Calculated properties

crystal  symmetry  case  theory  remark  density of states within about 0.2 eV of the Fermi level [states/eV per atom]  spin polarisation near the Fermi level [%]  largest spin moment on one atom [μB]
Mn2Fe5Pt3  P2/m  on the lattice of Mn2Fe5Ni3  optPBE-vdW  doubtful  1.188  -4.80  2.334